BeCdSn2P4 (I-4, tetragonal) by DD-r2SCANH with spin-orbit coupling -> smallest vertical gap relative to the band gap Eg, both from DD-r2SCANH 0.02 eV
MgSe (magnesium selenide) (R3m, rhombohedral), (10-14) surface plane, Mg-terminated, with Se beneath, from the bulk band edges by hybrid DFT (HSE06) -> surface EA 3.4 eV
Mo2Ru2CoIrSi6 (Fmm2, orthorhombic), sheared by +3.6% between the [010] and [001] axes by HISS -> theoretical Eg 0.0 eV
AgFeZr2F11 (C2/m, monoclinic) by r2SCAN+U -> closest Zr–F contact distance 1.95 Å, closest Fe–F contact distance 2.02 Å, closest Ag–F contact distance 2.31 Å
Cu2VS4 (P-42m, tetragonal), (001)-plane biaxial strain: +1.6% by optB88-vdW -> theoretical Eg 0.0 eV
BaZnB2O5 (C2, monoclinic) by DFT (r2SCAN) -> incompressibility 61 GPa
LaFeN3 (C2/m) by DFT (r2SCAN) -> elastic stiffness constant C44 17.0 GPa, elastic stiffness constant C55 8.8 GPa, elastic stiffness constant C66 3.6 GPa, elastic stiffness constant C15 0.0 GPa, elastic stiffness constant C25 -1.1 GPa, elastic stiffness constant C35 4.9 GPa
ordered Hf1.5Zr0.5Sn (P-4m2, tetragonal), (001)-plane biaxial strain: -1.5% by HSE12s -> mean density of states in a window of roughly ±0.2 eV centred on EF 0.570 states/eV per atom, strain energy 3.898 meV/atom, avg. in-plane stress (+ = tension) -2.175 GPa
K2MnBr4Cl2 (I4/mmm, tetragonal) by r2SCAN+U+rVV10 -> formation energy per atom -1.4 eV per atom
Fm-3m Co(100) on P-3m1 SrMg2Bi2(0001), fit 3 by r2SCAN+rVV10 (remark: this method failed a lab check: work of separation) -> interface separation energy 1.62 J/m2
SrIrGa3 (I4mm, tetragonal) by DFT (r2SCAN) -> formation energy per atom -0.6 eV per atom
Sc2InB2 (Cmmm, orthorhombic) by DFT (r2SCAN) -> elastic stiffness constant C11 309 GPa, elastic stiffness constant C12 65.8 GPa, elastic stiffness constant C13 54.1 GPa, elastic stiffness constant C22 128 GPa, elastic stiffness constant C23 92.8 GPa, elastic stiffness constant C33 203 GPa
Cr2Pt8P (P4/mmm) by r2SCAN with spin–orbit coupling -> MCA constant -1.53 MJ/m³, magnetocrystalline anisotropy energy -0.78 meV per magnetic atom, total spin magnetisation (μ₀M_spin) 0.44 T
Ag2Al2Te3S (C2) by r2SCAN+rVV10 and r2SCAN -> strongest IR peak position 405 cm-1, highest infrared intensity among the vibrational modes 711 km/mol, total intensity of the IR-active modes 2215 km/mol, frequency of the highest polar LO mode 434 cm-1
VOF3 (vanadium oxytrifluoride) (P2_1/c, monoclinic) by r2SCAN+rVV10 -> centroid of the V-projected phonon DOS 385 cm-1, centroid of the O-projected phonon DOS 487 cm-1, centroid of the F-projected phonon DOS 333 cm-1
HfPtPdCu (I-4m2), +2.4% biaxial strain in the (001) plane by DFT-PBEsol -> mean density of states in a window of roughly ±0.2 eV centred on EF 0.377 states/eV per atom, avg. Fermi velocity vF 5.463 10⁵ m/s, avg. in-plane stress (+ = tension) 5.291 GPa